Simulation summary

[anisotropic Eliashberg theory in r²SCAN] SrCaAl4 (F-43m): superconducting transition temperature from anisotropic Eliashberg theory with the r2SCAN functional = 0.4 K
[anisotropic Eliashberg theory in r²SCAN] LaNbSi3 (P63/mmc): superconducting transition temperature from anisotropic Eliashberg theory with the r2SCAN functional = 6.6 K